Ba2HoUO6 (I4/m) | r²SCAN+U | sizes of spin moments without 4f moments (with spin-orbit coupling, U) 0.89 μB
HoFeTeO6 (P-31c) | r²SCAN+U | sizes of spin moments without 4f moments (with spin-orbit coupling, Fe) 4.06 μB